| Crystal | Space group | System | Method | Net moment [μB/atom] |
|---|---|---|---|---|
| MgAlCrS4 | Imma, orthorhombic | - | HSE06 | 0.00 |
| NiMn2Sb2O10 | P4_2/mnm, tetragonal | - | r2SCAN+U | 0.00 |
| Pb2EuAl3O8 | Pn-3m, cubic | - | r2SCAN | 0.43 |
| Zr5Co19P12 | P-62m | - | r2SCAN | 0.34 |
| V4ZnAlN2 | P-6m2, hexagonal | - | r2SCAN | 0.00 |
| Co5Cu2 | R-3m | (11-20) surface, 3.7 Å film | r2SCAN+rVV10 | 1.40 |
| ThNiCu2 | R-3m, rhombohedral | - | r2SCAN | 0.00 |
| Hg3GeO2F6 | P-3m1 | - | HSE06+D3 | 0.00 |
| HfVSn | P4/nmm, tetragonal | - | r2SCAN | 0.00 |
| Na2CeHfTe4 | P2/m, monoclinic | - | r2SCAN+rVV10 | 0.00 |
| CaYFe2O5 | P4/mmm, tetragonal | with the lattice vectors of BaYFe2O5 | OFR2 | 0.92 |
| Sr3Ca5Mn5Ti3O24 | P1 | - | r2SCAN+U | 0.00 |
| UBr2F | R3m, rhombohedral | - | r2SCAN+rVV10 | 0.75 |
| Na2YPaS4 | P2/m, monoclinic | - | r2SCAN | 0.00 |
| CrWO3 | R-3c, rhombohedral | - | LDA+U | 0.92 |
| RhNi6Au | P4/mmm, tetragonal | - | r2SCAN | 0.69 |